{"formula": "Ba3Ga2WO9", "sg": "P-3m1", "xc": "r²SCAN", "total magnetization [μB per formula unit]": 0.00}
{"formula": "Fe3Pd4Cu", "sg": "P4/mmm", "xc": "r²SCAN", "net magnetic moment [μB per formula unit]": 10.77}
{"formula": "Fe3Sn2", "sg": "R-3m", "xc": "r²SCAN", "magnetic moment [μB/formula unit]": 6.92}
{"formula": "NbCrSe5", "sg": "P21/m", "xc": "r2SCAN+rVV10", "total magnetic moment [μB per formula unit]": 2.90}
{"formula": "CaNi6Ge4", "sg": "P-6m2", "xc": "r²SCAN", "total spin moment per formula unit [μB]": 0.00}
{"formula": "NaF2", "sg": "I4/mmm", "xc": "r2SCAN+rVV10", "magnetic moment [μB/formula unit]": 0.00}
{"formula": "NiPt3Au4", "sg": "R-3m", "xc": "LDA", "remark": "doubtful; another spin order may be lower", "magnetic moment [μB per formula unit]": 0.55}
{"formula": "Pb3HgBr6", "sg": "C2/m", "xc": "r2SCAN+rVV10", "magnetic moment per formula unit [μB]": 0.00}
{"formula": "CoNiAl2", "sg": "P4/mmm", "xc": "PBE", "net moment [μB/formula unit]": 0.75}
{"formula": "MoCo7", "sg": "P-6m2", "xc": "PBEsol", "remark": "another spin order may be lower", "net magnetic moment [μB per formula unit]": 6.72}
{"formula": "Ga2TiO2", "sg": "C2221", "xc": "r²SCAN", "remark": "the magnetic order is undecided", "total magnetic moment [μB/formula unit]": 0.52}
{"formula": "Rh4CoAl5", "sg": "P4/mmm", "xc": "r2SCAN+rVV10", "net magnetisation per formula unit [μB]": 0.51}
{"formula": "thortveitite-type cobalt pyroarsenate", "xc": "r²SCAN", "remark": "other calculations of this phase find no net moment", "total spin moment [μB per formula unit]": 6.00}
{"formula": "LuInO3", "sg": "Ibca", "xc": "r²SCAN", "total magnetic moment per formula unit [μB]": 0.00}
{"formula": "In3Sn4P3Se4", "sg": "P1", "xc": "r²SCAN", "total magnetic moment [μB/formula unit]": 0.00}
{"formula": "ZnCoMn2O4", "sg": "I-42m", "xc": "r2SCAN+U", "remark": "the magnetic order is undecided", "magnetic moment per formula unit [μB]": 3.00}
{"formula": "CsCuHgTe2", "sg": "I-4m2", "xc": "r²SCAN", "magnetic moment per formula unit [μB]": 0.00}
{"formula": "Co7Ni2", "sg": "P-31m", "xc": "PBEsol", "magnetic moment per formula unit [μB]": 12.47}
{"formula": "Li6PaO6", "sg": "R-3m", "xc": "r²SCAN", "magnetic moment [μB/formula unit]": 1.00}
{"formula": "KFe2BiAs", "sg": "I4mm", "xc": "WC", "remark": "another spin order may be lower", "net moment per formula unit [μB]": 4.01}
{"formula": "NaTl-type LiCd", "sg": "Fd-3m", "xc": "PBE", "magnetic moment per formula unit [μB]": 0.00}
{"formula": "K2CoSi4O10", "sg": "P-1", "xc": "r2SCAN+U", "net magnetisation per formula unit [μB]": 3.00}
{"formula": "DyWN2", "sg": "C2/m", "xc": "r²SCAN", "remark": "4f moments left out", "magnetic moment [μB per formula unit]": 0.00}
{"formula": "Ti4CoAg", "sg": "P4/mmm", "xc": "r²SCAN", "total magnetic moment [μB/formula unit]": 0.52}